DFT results

BaAg2SnS4 (I222, #23) by DFT-r2SCAN -> crystal density 4.90 g/cc, decomposition energy ΔEd (compound minus competing phases) -44 meV/atom, cohesive energy Ec 3.79 eV atom⁻¹ [measured: density = 5.003 g/cm³ (orthorhombic, single crystal, X-ray density)]